1. Ag$_2$CdSiSeTe$_3$ [Cm]: DFT (r2SCAN) unit-cell volume 480.0 Å³, number of atoms in the cell 16